According to r²SCAN, Co2NiZn in #51 (remark: the magnetic order is undecided) has a magnetization M of 0.95 μB per atom. According to HSE06@PBE, antifluorite Na2Se has a calculated energy gap of 2.96 eV. At the r²SCAN level, hexagonal Ba2P2O7 shows a magnetization M of 0.00 μB per atom. At the r²SCAN+U+rVV10 level, FeAu3Cl6 in P-31m shows an average volume per atom of 21.8 A^3/atom.